Simulation summary

Crystal  Space group  Functional  Result
MnMoB3  Cmcm  r2SCAN meta-GGA  worst-axis ρ0λ 20.1 ×10⁻¹⁶ Ω m²; current spin polarisation P -9 %
Al4Ga4Ca3  Immm  r2SCAN meta-GGA  worst-axis ρ0λ 44.1 ×10⁻¹⁶ Ω m²
BiAuYb  P6_3mc  r2SCAN+rVV10  worst-axis ρ0λ 79.2 ×10⁻¹⁶ Ω m²
ScMn2B2  I4/mmm  r2SCAN meta-GGA  worst-axis ρ0λ 37.2 ×10⁻¹⁶ Ω m²